Computed values

V4Mn3Ni (space group Pmmm) by r²SCAN => magnetisation 0.14 T, spin polarisation at Fermi level -5 %
Cs4NpS4 (space group I-42m) by r2SCAN+rVV10 => energy above hull 72 meV/atom, cohesive energy 3.75 eV/atom, density 4.20 g/cm³, formation energy with spin-orbit coupling -1.497 eV/atom
α-MnMoO4 (space group C2/m) by r2SCAN+rVV10 => formation energy -2.15 eV/atom [experiment: formation enthalpy = -284.8 kcal/mol (298 K, solution calorimetry)]
hexagonal lithium cadmium borate by r²SCAN => field gradient Vzz (Li) -0.033 ×10²¹ V/m², field gradient's asymmetry (Li) 0.65, quadrupole coupling size (Li) 0.032 MHz, highest NQR line (Li) 0.017 MHz, field gradient Vzz (Cd) -3.34 ×10²¹ V/m², field gradient's asymmetry (Cd) 0.55
Na$_{2}$Sc$_{2}$Sb$_{2}$O (space group I4/mmm) by r²SCAN => field gradient Vzz (O) -2.21 ×10²¹ V/m², field gradient's asymmetry (O) 0.00, quadrupole coupling size (O) 1.37 MHz, highest NQR line (O) 0.410 MHz
rubidium potassium plutonium iodide (Rb$_{3}$K$_{3}$PuI$_{8}$) (space group R$\bar{3}$m) by r2SCAN+U => sizes of spin moments (with spin-orbit coupling, Pu) 5.55 μB, net spin moment (with spin-orbit coupling) 5.87 μB per formula unit
cesium samarium uranium sulfide (Cs$_{3}$SmU$_{2}$S$_{6}$) (space group C2/m) by r2SCAN+rVV10 => energy above hull 0.0 meV/atom, density 5.58 g/cm³, net moment without 4f moments 6 μB per formula unit, formation energy with spin-orbit coupling -1.874 eV/atom
potassium silver mercury chloride (KAgHg$_{2}$Cl$_{8}$) (space group P$\bar{1}$) by r2SCAN+rVV10 => energy above hull 54 meV/atom, cohesive energy 2.28 eV/atom, density 4.06 g/cm³, formation energy with spin-orbit coupling -0.936 eV/atom